At the r²SCAN+SOC level, TaCoSi (Pnma) (remark: The undoped crystal's own electrons and holes change the coefficient by 10 μV/K or more up to 10²¹ per cm³ at 300 K, up to 10²¹ at 600 K and up to 10²¹ at 900 K, and the second set's often at heavier doping and lower temperature too. Those values, of which some even have their sign reversed, hang on the overlap, and on giving electrons and holes the same relaxation time. HSE06 gives these bands no gap) shows an undoped thermopower S at 300 K with relaxation time inversely proportional to the DOS of -34 μV/K, an undoped thermopower S at 600 K with relaxation time inversely proportional to the DOS of -39 μV/K and an undoped thermopower S at 900 K with relaxation time inversely proportional to the DOS of -31 μV/K.
At the SCAN level, ScNi2Si2 (I4/mmm) shows an electronic DOS in a window of about ±0.2 eV centered on the Fermi energy of 0.646 states/eV per atom.
According to r²SCAN and r²SCAN+rVV10, Ba2HoInSe5 (Cmc21) has a frequency of the highest polar LO mode of 251 cm⁻¹.
According to r2SCAN meta-GGA, amorphous Fe60Co28Zr6B6 alloy (at.%) (remark: a learned potential made the glass) has a density of 7.79 g/cc.